r2SCAN with HSE06 band edges predicts that a fluorine vacancy (VF) in ZnWO$_3$F$_2$ (Cmcm, orthorhombic) (remark: further charges may be stable) has a transition level above valence band (+1/0) of 4.43 eV and a transition level below conduction band (+1/0) of 0.61 eV.

r2SCAN with HSE06 band edges gives an oxygen interstitial (O$_{i}$) in magnesium mercury oxide (Mg$_3$HgO$_4$) (Cmmm, orthorhombic) (remark: further charges may be stable) a transition level above valence band (0/-1) of 2.00 eV, a transition level below conduction band (0/-1) of 0.15 eV, a transition level above valence band (-1/-2) of 2.09 eV and a transition level below conduction band (-1/-2) of 0.06 eV.

PBE0 predicts that a defect pair of magnesium at the zirconium position and strontium at the zirconium position (MgZr–SrZr) in monoclinic ZrO$_2$ (remark: the host may rearrange around Mg_Zr–Sr_Zr(0); the host may rearrange around Mg_Zr–Sr_Zr(-2)) has a transition level above valence band (0/-2) of 1.51 eV.

r2SCAN with HSE06 band edges predicts that a nitrogen-on-gallium antisite defect (NGa) in gallium aluminum nitride (GaAl$_3$N$_4$) (Pmn2$_1$, orthorhombic) has a transition level above valence band (+2/+1) of 1.02 eV, a transition level below conduction band (+2/+1) of 3.94 eV, a transition level above valence band (+1/0) of 2.30 eV, a transition level below conduction band (+1/0) of 2.67 eV, a transition level above valence band (0/-1) of 2.45 eV and a transition level below conduction band (0/-1) of 2.51 eV.

HSE06 hybrid DFT gives Y on Sr's site in Sr(OH)2 (Pnma) a transition level above valence band (+1/0) of 5.75 eV, a transition level below conduction band (+1/0) of 0.17 eV, a transition level above valence band (0/-1) of 5.86 eV and a transition level below conduction band (0/-1) of 0.06 eV.

HSE06 hybrid DFT gives barium at the cesium position (BaCs) in cesium lithium titanium oxide (Cs$_3$LiTi$_7$O$_{16}$) (P1, triclinic) (site 1a at 0.69 0.32 1.02) (remark: further charges may be stable) a transition level above valence band (+1/0) of 3.86 eV and a transition level below conduction band (+1/0) of 0.69 eV.

HSE06 hybrid DFT predicts that a defect pair of iron at the gallium position and fluorine in an interstitial position (Fe$_{Ga}$–F$_{i}$) in wurtzite GaN (remark: Fe_Ga–F_i(+1) can rearrange into a lower defect; Fe_Ga–F_i can rearrange into a lower defect) has a transition level above valence band (+1/0) of 0.17 eV and a transition level below conduction band (+1/0) of 3.02 eV.

HSE06 hybrid DFT gives a defect pair of tantalum at the hafnium position and a hafnium vacancy (TaHf–VHf) in hafnium zirconium oxide (HfZrO$_4$) (Pc, monoclinic) (an ordered alloy) a transition level above valence band (-1/-3) of 1.78 eV and a transition level below conduction band (-1/-3) of 3.81 eV.